DFT results

Task: estimate the r2SCAN meta-GGA result for Sr2GaNbO6 (I4/m).
Answer: first-neighbor distance r(Ga–O) 1.98 Å, first-neighbor distance r(Nb–O) 1.98 Å and first-neighbor distance r(Sr–O) 2.64 Å

Task: estimate the r2SCAN meta-GGA result for Y10Mn13C18 (I-43m).
Answer: first-neighbor distance r(C–C) 1.39 Å, first-neighbor distance r(Mn–C) 1.87 Å, first-neighbor distance r(Mn–Mn) 2.25 Å and first-neighbor distance r(Y–C) 2.50 Å

Q: What does r2SCAN meta-GGA give for ScRuAl3 (Pm-3m)?
A: The first-neighbor distance r(Ru–Al) is 2.60 Å, the first-neighbor distance r(Al–Al) is 2.72 Å and the first-neighbor distance r(Sc–Al) is 2.83 Å.

Q: What does r2SCAN+rVV10 give for AgInBr5 (C2/c)?
A: The first-neighbor distance r(In–Br) is 2.52 Å and the first-neighbor distance r(Ag–Br) is 2.62 Å.

Task: estimate the r2SCAN meta-GGA result for Ca2Ni4CuGe3 (P-4m2).
Answer: first-neighbor distance r(Ni–Ge) 2.35 Å, first-neighbor distance r(Ni–Cu) 2.38 Å and first-neighbor distance r(Ca–Ni) 3.07 Å

Q: What does r2SCAN meta-GGA give for LaY2Mg3Ir2Pt (Amm2)?
A: The first-neighbor distance r(Mg–Pt) is 2.66 Å, the first-neighbor distance r(Mg–Ir) is 2.77 Å, the first-neighbor distance r(Y–Ir) is 2.98 Å and the first-neighbor distance r(La–Ir) is 3.01 Å.

Task: estimate the r2SCAN meta-GGA result for Ca2In3Sn4 (C2/m).
Answer: first-neighbor distance r(In–Sn) 3.13 Å, first-neighbor distance r(Sn–Sn) 3.15 Å and first-neighbor distance r(Ca–In) 3.30 Å

Q: What does r2SCAN+rVV10 give for Ba6Ge2I3Cl (C2/m)?
A: The first-neighbor distance r(Ba–Ge) is 3.05 Å, the first-neighbor distance r(Ba–Cl) is 3.32 Å and the first-neighbor distance r(Ba–I) is 3.63 Å.

Q: What does r2SCAN+rVV10 give for RaIn2Te4 (I422)?
A: The first-neighbor distance r(In–Te) is 2.82 Å and the first-neighbor distance r(Ra–Te) is 3.68 Å.

Q: What does r2SCAN meta-GGA give for TaNiCu (P-6m2)?
A: The first-neighbor distance r(Ni–Cu) is 2.40 Å and the first-neighbor distance r(Ta–Ta) is 2.63 Å.

Q: What does r2SCAN meta-GGA give for Ca2Pt6Si (C2/m)?
A: The first-neighbor distance r(Pt–Si) is 2.41 Å and the first-neighbor distance r(Ca–Pt) is 2.92 Å.

Task: estimate the r2SCAN meta-GGA result for Ca4N4Se (Pnma).
Answer: first-neighbor distance r(N–N) 1.30 Å, first-neighbor distance r(Ca–N) 2.20 Å and first-neighbor distance r(Ca–Se) 2.96 Å